{"formula": "YRu₂P₂", "sg": "I4/mmm, No. 139", "xc": "PET-OMat-S (machine-learned potential)", "cell volume V [Å³]": 157.0, "number of atoms in the cell": 10, "volume per atom [Å³]": 15.70}